LiSr2SiO4F (P2_1/m, monoclinic)
functional: r2SCAN
unit-cell volume (Z = 2): 226.6 Å³

Ra3Am2O5Te (Pmmm, orthorhombic)
functional: r2SCAN
cell volume V (11 atoms): 257.1 Å³

AuInMn3O8 (Cm, monoclinic)
functional: SevenNet-0 (machine-learned potential)
volume of the unit cell (26 atoms): 307.3 Å³
volume per atom: 11.82 Å³

TaVNb2W2C6 (Amm2, orthorhombic)
functional: BEEF-vdW
unit cell volume (Z = 2): 256.2 Å³

ordered Mg0.5Zn0.5O (Cm, monoclinic)
functional: rigid-ion Morse (force field)
cell volume (24 atoms): 284.3 Å³

RbNbCl6 (R-3, rhombohedral)
functional: PBEsol
volume of the conventional unit cell (hexagonal axes, 24 atoms): 658.5 Å³
volume per atom: 27.44 Å³

Ni10HgAu (C2/m, monoclinic)
functional: HSE06
remark: doubtful: the cell isn't fully relaxed
unit cell volume (Z = 2): 303.1 Å³

KLaSiS4 (P2_1, monoclinic)
functional: r2SCAN
unit cell volume (14 atoms): 367.9 Å³

CrSb2 (Pnnm, orthorhombic)
functional: r2SCAN+rVV10
cell volume: 138.4 Å³
number of formula units Z: 2

Sc3GaAlN5 (Cm, monoclinic)
functional: MACE-MPA-0 (machine-learned potential)
volume of the unit cell: 211.2 Å³
number of formula units Z: 2

Cu3SbS3 (P21/c)
functional: r2SCAN
conventional cell volume: 1066 Å³
number of formula units Z: 8

CoCr2Se4 (C2/m, monoclinic)
functional: r2SCAN
unit cell volume: 265.7 Å³
number of atoms in the cell: 14
volume per atom: 18.98 Å³